When a film of cubic KMgF$_{3}$ (100) on cubic C (100) is calculated with r²SCAN+rVV10, the work of separation is 0.642 J/m² and the shortest distance across is 2.37 Å.
When Im-3m V(111) on P-6m2 InSe(0001) is calculated with r²SCAN+rVV10 (remark: this method failed a lab check: work of separation), the work of separation is 2.76 J/m².
When a film of tetragonal BaCu$_{2}$O$_{2}$ (112) on fluorite CaF$_{2}$ (111) is calculated with r²SCAN+rVV10, the work of separation is 0.917 J/m², the shortest distance across is 1.84 Å and the interface dipole is 0.967 eV.
When a film of β-BaO$_{2}$H$_{2}$ (001) on tetragonal AgAuF$_{4}$ (112) is calculated with r²SCAN+rVV10, the work of separation is 0.79 J/m², the shortest distance across is 2.26 Å and the interface dipole is -2.19 eV.